DFT results

formula	space group	system	theory	remark	result
C$_{13}$H$_{10}$N$_{4}$O$_{5}$	C2, #5	at 0.5 GPa	HISS	doubtful	directionally averaged hole effective mass (harmonic mean) 3.042 m₀
AlNi	Cmmm, #65	-	DFT-r2SCAN	-	density of states within about 0.4 eV of the Fermi energy 0.370 states/eV per atom; highest Γ-point phonon frequency of the simulation cell 407.1 1/cm
Bi7Ta3O18	P1	-	DFT-r2SCAN	-	largest linear electro-optic coefficient 5.69 pm/V; maximum electro-optic figure of merit n³r 74.3 pm/V; highest n³r normalized by the relative permittivity in the field direction 1.62 pm/V
Hf$_{2}$WTiO$_{8}$	C2, #5	neutral vacant O site (next to 2 Hf and 1 Ti), 36-atom supercell	DFT-HSE06	-	density of states within about 0.4 eV of the Fermi energy 0.007 states/eV per atom; total spin moment m$_{s}$ of the cell 6 μB; largest local magnetic moment (spin contribution) 0.718 μB
Ra$_{2}$PdO$_{4}$	I4/mmm, #139	-	DFT-r2SCAN	-	interband ε$_{2}$ at 0.5 eV 0.87; interband ε$_{2}$ at 0.75 eV 1.9; interband ε$_{2}$ at 1 eV 4.3; interband ε$_{2}$ at 1.25 eV 3.0; interband ε$_{2}$ at 1.5 eV 3.3; interband ε$_{2}$ at 2 eV 2.9
La$_{3}$Bi$_{2}$Se	P-3m1, #164	(10-10) face, 15.7 Å thick	DFT-PBEsol	-	density of states within about 0.2 eV of the Fermi energy 0.521 states/eV per atom
B-type dysprosium pyrosilicate	-	-	DFT-r2SCAN	-	electron effective mass perpendicular to the ab plane 0.53 m₀; m$_{e}$* (15° from [100]) 0.57 m₀; m$_{e}$* at 16° from the (010) plane normal 0.60 m₀
SnCl4	P21/c	-	r2SCAN+rVV10	-	m$_{e}$* 0.90 m₀
Ag$_{5}$BiO$_{5}$	C2/m, #12	(001) biaxial strain, ε = +1.6%	DFT-PBEsol	-	atomic volume 14.3 Å³/atom
Li$_{3}$Mn$_{2}$PuSe$_{6}$	C2/m, #12	-	DFT-r2SCAN	-	Mn–Se nearest-neighbor distance 2.63 angstrom; Li–Se nearest-neighbor distance 2.69 angstrom; Pu–Se nearest-neighbor distance 2.81 angstrom
Pt$_{3}$In$_{2}$Sb	Cmcm, #63	(010) face, 10.6 Å thick	DFT-HSE06	-	computed energy band gap 0.00 eV
SrMgAu$_{2}$	R-3m, #166	-	DFT-r2SCAN	-	density of states at the Fermi energy 0.41 per eV per atom
Cu2HfSe3	C2/m	Nb on Hf's site	r2SCAN with HSE06 band edges	-	number of singly occupied orbitals in the +1 charge state 0.00; number of singly occupied orbitals in the 0 charge state 1
Y$_{3}$Au$_{2}$Al$_{7}$	R-3m, #166	-	DFT-r2SCAN	-	Bader volume averaged over Y sites 16.8 Å3; Bader volume averaged over Au sites 28.8 Å3; Bader volume averaged over Al sites 17.6 Å3
K$_{2}$Mg$_{2}$Si$_{2}$O$_{7}$	P-31m, #162	at T = 300 K	DFT-r2SCAN	-	lattice contribution to the thermal conductivity parallel to a 6.1 W/(m·K); b-axis lattice thermal conductivity 6.1 W/(m·K); lattice part of the thermal conductivity along c 9.0 W/(m·K)
KSmIn2I6	R3	-	r2SCAN+rVV10 shifted to the HSE06 gap	-	n$_{⊥c}$ (λ = 589 nm) 2.30; c-axis refractive index at 589 nm 2.22
Fm-3m Ni(100)/P2$_{1}$3 RhSi(100)	-	-	r2SCAN+rVV10	-	work of separation 4.45 J/m²; minimum atom–atom distance between film and substrate 2.25 angstrom; work function difference (Ni minus RhSi) 0.59 eV
Ni$_{2}$RuZn	P4/mmm, #123	-	DFT-r2SCAN	metallic, and in good metals electrons carry most of the heat	K/G 2.15; v$_{l}$ 5.80 km s⁻¹; speed of sound (transverse waves) 3.11 km s⁻¹; average elastic wave velocity v$_{m}$ 3.47 km s⁻¹; T$_{D}$ 453 K; minimum lattice thermal conductivity 1.3 W/(m·K)
Sr$_{4}$HfTi$_{3}$O$_{12}$	Cmmm, #65	CB electrons	HSE06+SOC	-	Seebeck coefficient α for a doping density of 1e+18/cm³ at 900 K -640 uV/K; Seebeck coefficient α for a doping density of 1e+19/cm³ at 900 K -442 uV/K; Seebeck coefficient α for a doping density of 1e+20/cm³ at 900 K -248 uV/K; Seebeck coefficient α for a doping density of 1e+21/cm³ at 900 K -111 uV/K
CdZnTeSe	R3m	-	r2SCAN+rVV10	-	κ$_{lat}$ along the a axis at 300 K from the phonon Boltzmann equation in r2SCAN 7.02 W/(m·K); r2SCAN lattice thermal conductivity κ$_{L}$ in the b direction at 300 K from the phonon Boltzmann equation 7.02 W/(m·K); lattice thermal conductivity along the c axis at 300 K (BTE, r2SCAN) 6.23 W/(m·K); phonon mean free path at 50% cumulative lattice thermal conductivity at 300 K (BTE, r2SCAN) 102.3 nm; mean κ$_{lat}$ at 300 K with no phonon–isotope scattering (r2SCAN phonon BTE) 6.91 W/(m·K); 4ph share of heat-carrying phonon scattering at T = 300 K in vdW-corrected r2SCAN 21 %
BaCu4P2	Cmmm	-	DFT-HSE06	-	computed energy band gap 0.00 eV
NaCrTi$_{2}$O$_{6}$	C2/c, #15	-	r2SCAN+U	-	m$_{e}$* 6.80 m₀
Li$_{4}$LaCu$_{3}$F$_{12}$	Im-3, #204	-	DFT-r2SCAN	-	net magnetization 0.10 μB/atom
Fm-3m MgS(100) on R-3m KErTe2(11-20)	-	-	r2SCAN+rVV10	-	work of separation 0.38 J/m²; minimum atom–atom distance between film and substrate 2.84 angstrom; dipole-induced potential shift at the interface -0.31 eV
NaBiSi2O6	C2/c	-	DFT-r2SCAN	-	Si–O nearest-neighbor distance 1.60 angstrom; Bi–O nearest-neighbor distance 2.15 angstrom; Na–O nearest-neighbor distance 2.28 angstrom
Cu$_{3}$VTe$_{3}$Se	R3m, #160	p-type carriers	r2SCAN+SOC	The undoped crystal's own electrons and holes change the coefficient by 10 μV/K or more up to 10¹⁸ per cm³ at 600 K and up to 10¹⁹ at 900 K, and the second set's often at heavier doping and lower temperature too. Those values hang on the gap, and on giving electrons and holes the same relaxation time. r2SCAN usually makes a gap too narrow. HSE06 gives these bands a gap of 1.03 eV	maximum power factor divided by relaxation time at 300 K 8.5 ×10¹⁰ W/(m K² s); maximum power factor divided by relaxation time at 600 K 23 ×10¹⁰ W/(m K² s); maximum power factor divided by relaxation time at 900 K 37 ×10¹⁰ W/(m K² s)
Eu$_{2}$BrClF$_{2}$	P4mm, #99	-	DFT-HSE06	-	computed energy band gap 3.20 eV
GaRuO4	P21/c	-	DFT-HSE06	-	computed smallest direct band-gap energy E$_{g}$,dir 1.79 eV
L21 YAu$_{2}$In	-	-	DFT-PBEsol	-	ρ(300 K) 20.4 μΩ-cm
MgSnVF$_{6}$	P-31c, #163	-	r2SCAN+SOC	-	magnetic anisotropy energy density 0.019 MJ/m³; magnetic anisotropy energy (MAE) 0.015 meV per magnetic atom; spin magnetisation 0.28 T
MoTe2	P-6m2	Te on Mo's site, site 2h at 1/3 2/3 0.32	r2SCAN+rVV10 with HSE06 band edges	-	number of singly occupied orbitals in the +1 charge state 1; number of singly occupied orbitals in the 0 charge state 0.00; number of singly occupied orbitals in the -1 charge state 1; number of singly occupied orbitals in the -2 charge state 0.00
TaNbVW	Pmmm, #47	-	DFT-r2SCAN	-	number of electrons in occupied 5d states per Ta atom 4.0; occupied Ta 5d band center relative to the Fermi level -2.09 eV; number of electrons in occupied 4d states per Nb atom 4.3; occupied Nb 4d band center relative to the Fermi level -2.13 eV; number of electrons in occupied 3d states per V atom 3.8; occupied V 3d band center relative to the Fermi level -1.52 eV